First-principles data

Mg2Tl (P-62m) by r2SCAN → unscreened Drude ħω_p 5.28 eV, minimum unscreened plasma energy over polarizations 4.21 eV, lowest plasmon energy ħω_pl 10.90 eV, plasmonic quality factor −ε_1/ε_2 at 633 nm 0.60, solar absorptance α_s (opaque) 26 %, visible light transmittance of a 10 nm film 11 %
Y6Cu5Ga (Cmmm) by r2SCAN → unscreened Drude ħω_p 3.52 eV, minimum unscreened plasma energy over polarizations 3.38 eV, lowest plasmon energy ħω_pl 12.18 eV, plasmonic quality factor −ε_1/ε_2 at 633 nm 0.15, solar absorptance α_s (opaque) 43 %, visible light transmittance of a 10 nm film 42 %
LaZn7Al5 (#44) by r2SCAN → unscreened Drude ħω_p 5.63 eV, minimum unscreened plasma energy over polarizations 4.99 eV, lowest plasmon energy ħω_pl 13.21 eV, plasmonic quality factor −ε_1/ε_2 at 633 nm 0.74, solar absorptance α_s (opaque) 24 %, visible light transmittance of a 10 nm film 12 %
ErPdGa (#62) by r2SCAN → unscreened Drude ħω_p 4.11 eV, minimum unscreened plasma energy over polarizations 3.26 eV, lowest plasmon energy ħω_pl 13.87 eV, plasmonic quality factor −ε_1/ε_2 at 633 nm 0.46, solar absorptance α_s (opaque) 38 %, visible light transmittance of a 10 nm film 36 %
Sc4Rh2PtIn (#166) by r2SCAN → unscreened Drude ħω_p 4.76 eV, lowest plasmon energy ħω_pl 12.52 eV, plasmonic quality factor −ε_1/ε_2 at 633 nm 0.34, solar absorptance α_s (opaque) 41 %, visible light transmittance of a 10 nm film 51 %, hyperbolic spectral bandwidth Δ(ħω) 0.00 eV
Y2ScGa2 (P4/mbm) by r2SCAN → unscreened Drude ħω_p 2.01 eV, minimum unscreened plasma energy over polarizations 1.63 eV, lowest plasmon energy ħω_pl 13.55 eV, plasmonic quality factor −ε_1/ε_2 at 633 nm 0.49, solar absorptance α_s (opaque) 45 %, visible light transmittance of a 10 nm film 45 %
AgIn2Ga (#123) by r2SCAN → unscreened Drude ħω_p 8.81 eV, minimum unscreened plasma energy over polarizations 7.31 eV, lowest plasmon energy ħω_pl 11.57 eV, plasmonic quality factor −ε_1/ε_2 at 633 nm 1.7, solar absorptance α_s (opaque) 13 %, visible light transmittance of a 10 nm film 13 %
Ti5NbPt2 (P-4m2) by r2SCAN → unscreened Drude ħω_p 3.28 eV, minimum unscreened plasma energy over polarizations 2.94 eV, lowest plasmon energy ħω_pl 13.48 eV, plasmonic quality factor −ε_1/ε_2 at 633 nm 0.32, solar absorptance α_s (opaque) 36 %, visible light transmittance of a 10 nm film 18 %
SrPtSn2 (#71) by r2SCAN → unscreened Drude ħω_p 3.28 eV, minimum unscreened plasma energy over polarizations 2.09 eV, lowest plasmon energy ħω_pl 12.44 eV, plasmonic quality factor −ε_1/ε_2 at 633 nm 0.02, solar absorptance α_s (opaque) 47 %, visible light transmittance of a 10 nm film 33 %
Mg2RhAu (#225) by r2SCAN → unscreened Drude ħω_p 6.67 eV, lowest plasmon energy ħω_pl 10.86 eV, plasmonic quality factor −ε_1/ε_2 at 633 nm 0.75, solar absorptance α_s (opaque) 32 %, visible light transmittance of a 10 nm film 38 %, mean imaginary part of the interband dielectric function from 800 to 2500 nm 15
Ca2InGe2 (P4/mbm) by r2SCAN → unscreened Drude ħω_p 3.76 eV, minimum unscreened plasma energy over polarizations 3.07 eV, lowest plasmon energy ħω_pl 12.69 eV, plasmonic quality factor −ε_1/ε_2 at 633 nm 0.04, solar absorptance α_s (opaque) 47 %, visible light transmittance of a 10 nm film 26 %
SrScZn2 (P4/mmm) by r2SCAN → unscreened Drude ħω_p 4.04 eV, minimum unscreened plasma energy over polarizations 1.67 eV, lowest plasmon energy ħω_pl 11.61 eV, plasmonic quality factor −ε_1/ε_2 at 633 nm 0.17, solar absorptance α_s (opaque) 42 %, visible light transmittance of a 10 nm film 32 %
Ho5Tl3 (#140) by r2SCAN → unscreened Drude ħω_p 1.37 eV, minimum unscreened plasma energy over polarizations 1.30 eV, lowest plasmon energy ħω_pl 11.51 eV, plasmonic quality factor −ε_1/ε_2 at 633 nm 0.34, solar absorptance α_s (opaque) 47 %, visible light transmittance of a 10 nm film 44 %
Zr2NiPdCu2Ga2 (#115) by r2SCAN → unscreened Drude ħω_p 3.48 eV, minimum unscreened plasma energy over polarizations 3.38 eV, lowest plasmon energy ħω_pl 14.84 eV, solar absorptance α_s (opaque) 49 %, visible light transmittance of a 10 nm film 30 %, hyperbolic spectral bandwidth Δ(ħω) 0.00 eV
Mn6AlSi (P4/mmm) by r2SCAN → unscreened Drude ħω_p 3.27 eV, minimum unscreened plasma energy over polarizations 3.19 eV, lowest plasmon energy ħω_pl 18.93 eV, solar absorptance α_s (opaque) 46 %, visible light transmittance of a 10 nm film 21 %, hyperbolic spectral bandwidth Δ(ħω) 0.00 eV
BaPt2GeBi (#11) by r2SCAN → unscreened Drude ħω_p 3.61 eV, minimum unscreened plasma energy over polarizations 2.53 eV, lowest plasmon energy ħω_pl 12.15 eV, solar absorptance α_s (opaque) 45 %, visible light transmittance of a 10 nm film 28 %, hyperbolic spectral bandwidth Δ(ħω) 0.00 eV
Nb6PtAg (Pm-3) by r2SCAN → unscreened Drude ħω_p 3.35 eV, lowest plasmon energy ħω_pl 16.38 eV, plasmonic quality factor −ε_1/ε_2 at 633 nm 0.22, solar absorptance α_s (opaque) 32 %, visible light transmittance of a 10 nm film 13 %, mean imaginary part of the interband dielectric function from 800 to 2500 nm 71
CuNi2Te3 (#11) by r²SCAN+rVV10 → unscreened Drude ħω_p 3.24 eV, minimum unscreened plasma energy over polarizations 1.89 eV, lowest plasmon energy ħω_pl 17.18 eV, plasmonic quality factor −ε_1/ε_2 at 633 nm 0.49, solar absorptance α_s (opaque) 45 %, visible light transmittance of a 10 nm film 45 %
Hf2TiPdN (#123) by r2SCAN → unscreened Drude ħω_p 3.37 eV, lowest plasmon energy ħω_pl 13.45 eV, solar absorptance α_s (opaque) 49 %, visible light transmittance of a 10 nm film 25 %, hyperbolic spectral bandwidth Δ(ħω) 0.00 eV, mean imaginary part of the interband dielectric function from 800 to 2500 nm 24
Y3Ir8Cu (R3m) by r2SCAN → unscreened Drude ħω_p 3.13 eV, minimum unscreened plasma energy over polarizations 2.97 eV, plasmonic quality factor −ε_1/ε_2 at 633 nm 0.31, solar absorptance α_s (opaque) 33 %, visible light transmittance of a 10 nm film 13 %, hyperbolic spectral bandwidth Δ(ħω) 0.00 eV
BaSrZn4 (#44) by r2SCAN → unscreened Drude ħω_p 3.31 eV, minimum unscreened plasma energy over polarizations 3.10 eV, lowest plasmon energy ħω_pl 10.38 eV, plasmonic quality factor −ε_1/ε_2 at 633 nm 0.15, solar absorptance α_s (opaque) 37 %, visible light transmittance of a 10 nm film 24 %
Y4BS3 (#65) by r2SCAN → unscreened Drude ħω_p 3.63 eV, minimum unscreened plasma energy over polarizations 3.55 eV, lowest plasmon energy ħω_pl 17.24 eV, solar absorptance α_s (opaque) 61 %, visible light transmittance of a 10 nm film 59 %, hyperbolic spectral bandwidth Δ(ħω) 0.00 eV
YNiZn3 (#11) by r2SCAN → unscreened Drude ħω_p 4.45 eV, minimum unscreened plasma energy over polarizations 3.78 eV, lowest plasmon energy ħω_pl 13.57 eV, plasmonic quality factor −ε_1/ε_2 at 633 nm 0.77, solar absorptance α_s (opaque) 31 %, visible light transmittance of a 10 nm film 31 %
La2ScRh4As3 (#115) by r2SCAN → unscreened Drude ħω_p 2.12 eV, minimum unscreened plasma energy over polarizations 1.79 eV, lowest plasmon energy ħω_pl 14.96 eV, solar absorptance α_s (opaque) 52 %, visible light transmittance of a 10 nm film 28 %, hyperbolic spectral bandwidth Δ(ħω) 0.00 eV